Simulation summary

r2SCAN gives MgAg3 (P63/mmc) an avg. Bader vol. (Mg) of 6.2 Å3 and an avg. Bader vol. (Ag) of 21.2 Å3.
r2SCAN gives beryllium ammonium phosphate (NH4BePO4) (Pna21, orthorhombic) an avg. Bader vol. (N) of 15.4 Å3, an avg. Bader vol. (H) of 2.4 Å3, an avg. Bader vol. (Be) of 1.4 Å3, an avg. Bader vol. (P) of 2.7 Å3 and an avg. Bader vol. (O) of 15.5 Å3.
r2SCAN+rVV10 gives Ba4As2P (I-42d) an avg. Bader vol. (Ba) of 28.6 Å3, an avg. Bader vol. (As) of 42.1 Å3 and an avg. Bader vol. (P) of 40.1 Å3.
r2SCAN+U gives SrCaFeO4 (I4mm, tetragonal) an avg. Bader vol. (Sr) of 15.6 Å3, an avg. Bader vol. (Ca) of 12.2 Å3, an avg. Bader vol. (Fe) of 6.5 Å3 and an avg. Bader vol. (O) of 13.4 Å3.